Simulation summary

| Crystal | Space group | Functional | Remark | Energy relative to the composition-weighted average of Sc2O2ClBr and In2O2ClBr in their Pmm2 forms [meV/atom] |
|---|---|---|---|---|
| In3ScO4Cl2Br2 | Fmm2, no. 42 | r2SCAN+rVV10 | doubtful: it includes the strain energy of another functional's geometry | 18.96 |